r²SCAN+rVV10 run on ZrSSe/PtS2 van der Waals heterostructure finished: binding energy per unit area = 14.4 meV Å⁻², interlayer spacing = 3.39 Å, interlayer dipole step = 0.0208 eV
r²SCAN+rVV10 run on GaS/phosphorene van der Waals heterostructure finished: binding energy per unit area = 15.18 meV Å⁻², interlayer spacing = 3.511 Å, interlayer dipole step = -0.059 eV
r²SCAN+rVV10 run on MoTe2 on HfS3 finished: binding energy per unit area = 17.5 meV Å⁻², interlayer spacing = 3.62 Å, interlayer dipole step = -0.00590 eV
r²SCAN+rVV10 run on Bi2Te3/SiH van der Waals heterostructure finished: binding energy per unit area = 8.32 meV Å⁻², interlayer spacing = 2.86 Å, interlayer dipole step = 0.0231 eV
r²SCAN+rVV10 run on WSeS/PtTeSe van der Waals heterostructure finished: binding energy per unit area = 16.1 meV Å⁻², interlayer spacing = 3.36 Å, interlayer dipole step = -0.0466 eV
r²SCAN+rVV10 run on ZrS2 on WSSe finished: binding energy per unit area = 15.8 meV Å⁻², interlayer spacing = 3.42 Å, interlayer dipole step = 0.122 eV
r²SCAN+rVV10 run on PtTeS/WTeS van der Waals heterostructure finished: binding energy per unit area = 16.84 meV Å⁻², interlayer spacing = 3.222 Å, interlayer dipole step = 0.171 eV
r²SCAN+rVV10 run on MoO3 on PdS2 (remark: unreliable, as it has next to no gap) finished: binding energy per unit area = 11.7 meV Å⁻², interlayer spacing = 2.85 Å, interlayer dipole step = 1.19 eV
r²SCAN+rVV10 run on HfS2/ZrSeS van der Waals heterostructure finished: binding energy per unit area = 13.6 meV Å⁻², interlayer spacing = 3.32 Å, interlayer dipole step = -0.0167 eV
r²SCAN+rVV10 run on MoTeSe/W0.25Mo0.75S2 van der Waals heterostructure finished: binding energy per unit area = 17.6 meV Å⁻², interlayer spacing = 3.46 Å, interlayer dipole step = 0.000485 eV
r²SCAN+rVV10 run on MoS2/WSSe van der Waals heterostructure finished: binding energy per unit area = 18.0 meV Å⁻², interlayer spacing = 3.49 Å, interlayer dipole step = 0.0776 eV
r²SCAN+rVV10 run on WSeS on Mo0.75W0.25Te2 finished: binding energy per unit area = 17.47 meV Å⁻², interlayer spacing = 3.649 Å, interlayer dipole step = 0.089 eV
r²SCAN+rVV10 run on LaOCl/HfNCl van der Waals heterostructure finished: binding energy per unit area = 11.4 meV Å⁻², interlayer spacing = 3.28 Å, interlayer dipole step = 0.0122 eV
r²SCAN+rVV10 run on GeH/HfSSe van der Waals heterostructure (remark: unreliable, as it has next to no gap) finished: binding energy per unit area = 8.99 meV Å⁻², interlayer spacing = 2.67 Å, interlayer dipole step = -0.0253 eV
r²SCAN+rVV10 run on PtS2/WS2 van der Waals heterostructure finished: binding energy per unit area = 16.19 meV Å⁻², interlayer spacing = 3.41 Å, interlayer dipole step = 0.035 eV
r²SCAN+rVV10 run on PbI2/Sb2Te3 van der Waals heterostructure finished: binding energy per unit area = 10.7 meV Å⁻², interlayer spacing = 3.73 Å, interlayer dipole step = -0.0599 eV